DFT results

According to r2SCAN, NbSi (P213) has an average volume of niobium atoms by Bader partitioning of 14.7 Å3 and an average volume of silicon atoms by Bader partitioning of 17.3 Å3. At the r2SCAN+rVV10 level, GaScLi2Br6 (R3) shows an average volume of lithium atoms by Bader partitioning of 4.0 Å3, an average volume of scandium atoms by Bader partitioning of 10.5 Å3, an average volume of gallium atoms by Bader partitioning of 22.9 Å3 and an average volume of bromine atoms by Bader partitioning of 37.1 Å3. At the r2SCAN+rVV10 level, Sc3Cu2CsTe6 (C2/m) shows an average volume of cesium atoms by Bader partitioning of 39.2 Å3, an average volume of copper atoms by Bader partitioning of 15.1 Å3, an average volume of scandium atoms by Bader partitioning of 11.6 Å3 and an average volume of tellurium atoms by Bader partitioning of 40.6 Å3. According to r2SCAN, UBeBaN3 (P21/m) has an average volume of barium atoms by Bader partitioning of 25.4 Å3, an average volume of beryllium atoms by Bader partitioning of 1.7 Å3, an average volume of uranium atoms by Bader partitioning of 16.8 Å3 and an average volume of nitrogen atoms by Bader partitioning of 16.8 Å3. At the r2SCAN level, NiInGa (F-43m) shows an average volume of nickel atoms by Bader partitioning of 15.3 Å3, an average volume of indium atoms by Bader partitioning of 19.3 Å3 and an average volume of gallium atoms by Bader partitioning of 17.1 Å3. According to r2SCAN+rVV10, Ba2AsSe5 (Cm) has an average volume of barium atoms by Bader partitioning of 27.5 Å3, an average volume of arsenic atoms by Bader partitioning of 21.3 Å3 and an average volume of selenium atoms by Bader partitioning of 32.4 Å3. At the r2SCAN level, VCoNaSe3 (P21/m) shows an average volume of sodium atoms by Bader partitioning of 9.9 Å3, an average volume of cobalt atoms by Bader partitioning of 12.3 Å3, an average volume of vanadium atoms by Bader partitioning of 10.3 Å3 and an average volume of selenium atoms by Bader partitioning of 30.0 Å3. According to r2SCAN+rVV10, TaSrCsS4 (P21/m) has an average volume of cesium atoms by Bader partitioning of 39.0 Å3, an average volume of strontium atoms by Bader partitioning of 19.4 Å3, an average volume of tantalum atoms by Bader partitioning of 14.2 Å3 and an average volume of sulfur atoms by Bader partitioning of 35.6 Å3. According to r2SCAN+rVV10, RbAtF (I4/mmm) has an average volume of rubidium atoms by Bader partitioning of 27.1 Å3, an average volume of astatine atoms by Bader partitioning of 47.0 Å3 and an average volume of fluorine atoms by Bader partitioning of 18.1 Å3. At the r2SCAN level, Pt2O2F3 (C2/c) shows an average volume of platinum atoms by Bader partitioning of 13.4 Å3, an average volume of oxygen atoms by Bader partitioning of 10.3 Å3 and an average volume of fluorine atoms by Bader partitioning of 11.7 Å3. According to r2SCAN+rVV10, C12H10ClFN2O2 (P-1) has an average volume of carbon atoms by Bader partitioning of 9.6 Å3, an average volume of hydrogen atoms by Bader partitioning of 5.1 Å3, an average volume of oxygen atoms by Bader partitioning of 18.0 Å3, an average volume of nitrogen atoms by Bader partitioning of 14.2 Å3, an average volume of chlorine atoms by Bader partitioning of 30.3 Å3 and an average volume of fluorine atoms by Bader partitioning of 16.4 Å3. According to r2SCAN, AlZn2Hf (P4/mmm) has an average volume of hafnium atoms by Bader partitioning of 15.5 Å3, an average volume of zinc atoms by Bader partitioning of 16.9 Å3 and an average volume of aluminum atoms by Bader partitioning of 15.3 Å3. At the r2SCAN+rVV10 level, SnInBa2Te5 (Cmc21) shows an average volume of barium atoms by Bader partitioning of 28.5 Å3, an average volume of indium atoms by Bader partitioning of 23.5 Å3, an average volume of tin atoms by Bader partitioning of 24.8 Å3 and an average volume of tellurium atoms by Bader partitioning of 43.9 Å3. According to r2SCAN, InAu5Cu6 (Cmmm) has an average volume of copper atoms by Bader partitioning of 11.5 Å3, an average volume of gold atoms by Bader partitioning of 18.6 Å3 and an average volume of indium atoms by Bader partitioning of 15.7 Å3. According to r2SCAN+rVV10, Cs8Sb2S (Immm) has an average volume of cesium atoms by Bader partitioning of 40.7 Å3, an average volume of antimony atoms by Bader partitioning of 66.1 Å3 and an average volume of sulfur atoms by Bader partitioning of 45.6 Å3. According to r2SCAN+rVV10, Ba3Si2P4 (C2/c) has an average volume of barium atoms by Bader partitioning of 28.5 Å3, an average volume of silicon atoms by Bader partitioning of 12.6 Å3 and an average volume of phosphorus atoms by Bader partitioning of 35.7 Å3. At the r2SCAN level, Fe7Ta2 (Fmmm) shows an average volume of tantalum atoms by Bader partitioning of 14.7 Å3 and an average volume of iron atoms by Bader partitioning of 12.4 Å3. According to r2SCAN, Co3N (P6322) has an average volume of cobalt atoms by Bader partitioning of 10.3 Å3 and an average volume of nitrogen atoms by Bader partitioning of 7.8 Å3. According to r2SCAN, Zn23Lu6 (Fm-3m) has an average volume of lutetium atoms by Bader partitioning of 17.3 Å3 and an average volume of zinc atoms by Bader partitioning of 16.1 Å3. According to r2SCAN, Zn3Pt4Ta (P4/mmm) has an average volume of tantalum atoms by Bader partitioning of 13.0 Å3, an average volume of platinum atoms by Bader partitioning of 18.4 Å3 and an average volume of zinc atoms by Bader partitioning of 10.3 Å3. At the r2SCAN level, NbCoS2 (P21/c) shows an average volume of cobalt atoms by Bader partitioning of 11.2 Å3, an average volume of niobium atoms by Bader partitioning of 13.0 Å3 and an average volume of sulfur atoms by Bader partitioning of 18.9 Å3. According to r2SCAN, Al4GaCa5Si5 (P-6m2) has an average volume of calcium atoms by Bader partitioning of 14.7 Å3, an average volume of gallium atoms by Bader partitioning of 23.3 Å3, an average volume of aluminum atoms by Bader partitioning of 13.8 Å3 and an average volume of silicon atoms by Bader partitioning of 35.9 Å3. At the r2SCAN level, Cu2Pt7Pd3 (P2/m) shows an average volume of palladium atoms by Bader partitioning of 14.4 Å3, an average volume of platinum atoms by Bader partitioning of 16.2 Å3 and an average volume of copper atoms by Bader partitioning of 11.1 Å3. According to r2SCAN, RbKTeO3 (P-3) has an average volume of rubidium atoms by Bader partitioning of 26.7 Å3, an average volume of potassium atoms by Bader partitioning of 19.5 Å3, an average volume of tellurium atoms by Bader partitioning of 24.3 Å3 and an average volume of oxygen atoms by Bader partitioning of 19.1 Å3.